HSE06 gives alpha-SnS (Pnma) a unit-cell volume (8 atoms) of 202.2 Å³.